We ran r2SCAN with HSE06 band edges on an Ag vacancy defect (VAg) in tetragonal silver zinc aluminum selenide (AgZn2AlSe4) (space group I-42m) (remark: further charges may be stable) and found that its unpaired electrons (charge 0) is 1 and its unpaired electrons (charge -1) is 0.00.

When Ti incorporated on the Ta sublattice (TiTa) in hexagonal strontium tantalum oxide (Sr4Ta2O9) (space group P6_3/m) is calculated with r2SCAN with HSE06 band edges, the unpaired electrons (charge +1) is 0.00, the unpaired electrons (charge -1) is 0.00 and the unpaired electrons (charge -2) is 1.